Computed values

Na2Tl2MnO6 (space group C2/m) / r2SCAN shifted to the HSE06 gap / refractive index at long wavelengths 2.21 / electronic permittivity 4.90 / refractive index at 589 nm 2.36 / birefringence at long wavelengths 0.342 / birefringence at 589 nm 0.434 / onset of direct absorption at 1 per μm 2.94 eV
Cr2RbF7 (space group P2/m, No. 10) / r2SCAN+U shifted to the HSE06 gap / refractive index at long wavelengths 1.48 / electronic permittivity 2.19 / refractive index at 589 nm 1.49 / birefringence at long wavelengths 0.054 / birefringence at 589 nm 0.057 / Abbe number 62
C32H34N4O6 (space group P-1) / r2SCAN+rVV10 shifted to the HSE06 gap / refractive index at long wavelengths 1.81 / electronic permittivity 3.27 / refractive index at 589 nm 1.88 / birefringence at long wavelengths 0.475 / birefringence at 589 nm 0.589 / onset of direct absorption at 1 per μm 3.50 eV
barium oxide (BaO) (space group P63/m, No. 176) / r2SCAN+rVV10 shifted to the HSE06 gap / refractive index at long wavelengths 1.72 / electronic permittivity 2.95 / refractive index at 589 nm 1.76 / birefringence at long wavelengths 0.004 / birefringence at 589 nm 0.002 / onset of direct absorption at 1 per μm 3.55 eV; vs measured: BaO (Fm-3m): refractive index = 1.98 (at 589 nm, made by fusion), electronic permittivity = 3.9 (from n squared)
VZnFrF6 (space group Imma, No. 74) / r2SCAN+U shifted to the HSE06 gap / refractive index at long wavelengths 1.53 / electronic permittivity 2.35 / refractive index at 589 nm 1.54 / birefringence at long wavelengths 0.027 / birefringence at 589 nm 0.029 / Abbe number 73
VSe2O6 (space group P21/c, No. 14) / r2SCAN+U shifted to the HSE06 gap / refractive index at long wavelengths 1.99 / electronic permittivity 3.97 / refractive index at 589 nm 2.08 / birefringence at long wavelengths 0.150 / birefringence at 589 nm 0.181 / onset of direct absorption at 1 per μm 2.60 eV
HfBa4N4 (space group P-1, No. 2) / r2SCAN shifted to the HSE06 gap / refractive index at long wavelengths 2.52 / electronic permittivity 6.37 / refractive index at 589 nm 2.84 / birefringence at long wavelengths 0.139 / birefringence at 589 nm 0.303 / onset of direct absorption at 1 per μm 2.07 eV
Ga2CdBr2Cl6 (space group P-3, No. 147) / r2SCAN+rVV10 shifted to the HSE06 gap / refractive index at long wavelengths 1.77 / electronic permittivity 3.14 / refractive index at 589 nm 1.81 / birefringence at long wavelengths 0.067 / birefringence at 589 nm 0.077 / Abbe number 31
C10H15As5Cu2FeI2 (space group P-1) / r2SCAN+rVV10 shifted to the HSE06 gap / refractive index at long wavelengths 2.27 / electronic permittivity 5.15 / refractive index at 589 nm 2.48 / birefringence at long wavelengths 0.165 / birefringence at 589 nm 0.288 / onset of direct absorption at 1 per μm 2.70 eV
InBi2TlO6 (space group R3, No. 146) / r2SCAN shifted to the HSE06 gap / refractive index at long wavelengths 2.33 / electronic permittivity 5.43 / refractive index at 589 nm 2.45 / birefringence at long wavelengths 0.087 / birefringence at 589 nm 0.114 / Abbe number 14
Ag2CeK2Se4 (space group C2/m, No. 12) / r2SCAN+rVV10 shifted to the HSE06 gap / refractive index at long wavelengths 2.57 / electronic permittivity 6.59 / refractive index at 589 nm 2.91 / birefringence at long wavelengths 0.314 / birefringence at 589 nm 0.550 / onset of direct absorption at 1 per μm 1.43 eV
KTl2CeOF5 (space group I4mm) / r2SCAN shifted to the HSE06 gap / refractive index at long wavelengths 1.66 / electronic permittivity 2.77 / refractive index at 589 nm 1.69 / birefringence at long wavelengths 0.089 / birefringence at 589 nm 0.097 / Abbe number 38
TcAgCl5 (space group P-1, No. 2) / r2SCAN+rVV10 shifted to the HSE06 gap / refractive index at long wavelengths 2.18 / electronic permittivity 4.75 / refractive index at 589 nm 2.61 / birefringence at long wavelengths 0.184 / birefringence at 589 nm 0.679 / onset of direct absorption at 1 per μm 2.12 eV
Na2Pu2O7 (space group C2/m) / r2SCAN shifted to the HSE06 gap / refractive index at long wavelengths 2.23 / electronic permittivity 4.98 / refractive index at 589 nm 2.45 / birefringence at long wavelengths 0.330 / birefringence at 589 nm 0.769 / onset of direct absorption at 1 per μm 1.87 eV
Na8Bi2Te (space group Immm) / r2SCAN+rVV10 shifted to the HSE06 gap / refractive index at long wavelengths 2.91 / electronic permittivity 8.47 / refractive index at 589 nm 3.56 / birefringence at long wavelengths 0.147 / birefringence at 589 nm 0.338 / onset of direct absorption at 1 per μm 0.74 eV
samarium arsenate (SmAsO4) (space group I41/a, No. 88) / r2SCAN shifted to the HSE06 gap / refractive index at long wavelengths 1.87 / electronic permittivity 3.51 / refractive index at 589 nm 1.90 / birefringence at long wavelengths 0.025 / birefringence at 589 nm 0.026 / Abbe number 55